Computed values

We ran r²SCAN on MgHfIn$_{2}$ [P4/mmm] and found that its formation energy is -0.22 eV/atom.
When LuY$_{7}$O$_{12}$ [I2$_{1}$2$_{1}$2$_{1}$] (at 600 kelvin) is calculated with r²SCAN, the grain-interior phonon thermal conductivity parallel to a at 100 nm grain size is 3.4 W/mK, the lattice thermal conductivity along the b axis within a single 100 nm grain is 3.4 W/mK and the κ$_{L}$ ∥ c (within one 100 nm grain) is 3.3 W/mK.
We ran r²SCAN on orthorhombic LuGaO$_{3}$ (at 300 kelvin) and found that its cubic anharmonic force as a percentage of the harmonic force at classical thermal displacements is 14, its four-phonon percentage of the total scattering rate of heat-carrying phonons is 9 and its 100 × κ$_{C}$/(κ$_{P}$ + κ$_{C}$) is 8.
We ran r²SCAN on ordered SrZr$_{0.5}$Ti$_{0.5}$O$_{3}$ [P4mm] and found that its Zr 4d PDOS per atom integrated over occupied states is 1.8, its Zr 4d-band center vs. VBM (occupied states) is -3.13 eV, its Ti 3d PDOS per atom integrated over occupied states is 2.0, its Ti 3d-band center vs. VBM (occupied states) is -3.11 eV, its O 2p PDOS per atom integrated over occupied states is 5.1 and its O 2p-band center vs. VBM (occupied states) is -2.05 eV.
When PaPd6In [P4/mmm] is calculated with r²SCAN, the theoretical bandgap is 0.00 eV.
We ran HSE06 + SOC on In0.4375Al0.375Ga0.1875P/GaAs on GaAs(001) and found that its ΔE$_{v}$ (In$_{0.4375}$Al$_{0.375}$Ga$_{0.1875}$P relative to GaAs) is -0.702 eV, its theoretical band gap E$_{g}$ of In$_{0.4375}$Al$_{0.375}$Ga$_{0.1875}$P is 2.15 eV and its theoretical band gap E$_{g}$ of GaAs is 1.30 eV.
When NaCoF$_{6}$ [R$\bar{3}$m] is calculated with r2SCAN + SOC, the orbital moment μ$_{L}$ of F for spins parallel to the c axis is 0.003 μB, the Co orbital magnetic moment (spin quantization axis along a) is 0.049 μB and the F orbital magnetic moment (spin quantization axis along a) is 0.004 μB.
We ran r2SCAN+rVV10 on orthorhombic Ca$_{2}$Ga$_{2}$O$_{5}$(110) on a cubic Si(100) substrate and found that its minimum interfacial distance is 1.58 Å and its interface dipole (ID) is -2.09 eV.